Calculated properties

compound, space group, system, functional, remark, result
Y4Zr3O12, P-1, "Y on Zr's site, site 2i at 0.15 0.6 0.33", r²SCAN with HSE06 band edges, -, transition level ε(−1/0) measured from the VBM 1.00 eV; transition level ε(−1/0) measured down from the CBM 4.83 eV
sillenite Bi12GeO20, -, native germanium interstitial, DFT-HSE06, further charges may be stable, transition level ε(+2/+4) measured from the VBM 1.47 eV; transition level ε(+2/+4) measured down from the CBM 2.15 eV; transition level ε(0/+2) measured from the VBM 3.29 eV; transition level ε(0/+2) measured down from the CBM 0.33 eV; transition level ε(−2/0) measured from the VBM 3.50 eV; transition level ε(−2/0) measured down from the CBM 0.12 eV
Sr9Cu2Zn4O14, C2/m, "Cu on Zn's site, site 4i at 0.4 0 0.46", r²SCAN with HSE06 band edges, further charges may be stable, transition level ε(−1/0) measured from the VBM 2.12 eV; transition level ε(−1/0) measured down from the CBM 1.51 eV
SrMgB2O5, #14, "silicon on the boron site, Wyck. 4e, frac. coords [0.36, 0.63, 0.12]", DFT-HSE06, -, transition level ε(−1/+1) measured from the VBM 4.55 eV; transition level ε(−1/+1) measured down from the CBM 2.07 eV
CaAcAgTe3, #11, zirconium on the actinium site, DFT-HSE06, -, transition level ε(0/+1) measured from the VBM 1.03 eV; transition level ε(0/+1) measured down from the CBM 0.45 eV
Hf3GeO8, #121, hydrogen in an interstitial position, DD-RSH-CAM, further charges may be stable, transition level ε(−1/+1) measured from the VBM 5.05 eV; transition level ε(−1/+1) measured down from the CBM 2.45 eV
PKU-5 (Al4B6O15), -, "O vacancy, site 9b at 0.07 0.68 0.26", r²SCAN with HSE06 band edges, further charges may be stable, transition level ε(+1/+2) measured from the VBM 3.33 eV; transition level ε(+1/+2) measured down from the CBM 4.43 eV; transition level ε(0/+1) measured from the VBM 3.41 eV; transition level ε(0/+1) measured down from the CBM 4.35 eV; transition level ε(−2/0) measured from the VBM 6.98 eV; transition level ε(−2/0) measured down from the CBM 0.78 eV
BeSiAsP, #9, missing phosphorus atom, DFT-HSE06, -, transition level ε(0/+1) measured from the VBM 0.85 eV; transition level ε(0/+1) measured down from the CBM 0.86 eV; transition level ε(−1/0) measured from the VBM 1.39 eV; transition level ε(−1/0) measured down from the CBM 0.32 eV
BaSbO2Cl, Cmcm, interstitial H, DFT-HSE06, -, transition level ε(−1/+1) measured from the VBM 2.56 eV; transition level ε(−1/+1) measured down from the CBM 1.42 eV
BaMgTe2, #62, missing barium atom, DFT-HSE06, further charges may be stable, transition level ε(0/+2) measured from the VBM 0.36 eV; transition level ε(0/+2) measured down from the CBM 1.59 eV; transition level ε(−2/0) measured from the VBM 0.67 eV; transition level ε(−2/0) measured down from the CBM 1.28 eV
RuAsSe, #4, "chlorine on the selenium site, Wyck. 2a, frac. coords. 0.35 0.88 0.88", DFT-HSE06, further charges may be stable, transition level ε(0/+1) measured from the VBM 1.15 eV; transition level ε(0/+1) measured down from the CBM 0.54 eV
Gd2S3-type Y2O3, -, "carbon on the oxygen site, 4c position, (x, y, z) = (0.13, 0.25, 0.78)", DD-RSH-CAM, further charges may be stable, transition level ε(+1/+4) measured from the VBM 3.15 eV; transition level ε(+1/+4) measured down from the CBM 2.23 eV; transition level ε(0/+1) measured from the VBM 3.64 eV; transition level ε(0/+1) measured down from the CBM 1.74 eV; transition level ε(−1/0) measured from the VBM 4.06 eV; transition level ε(−1/0) measured down from the CBM 1.32 eV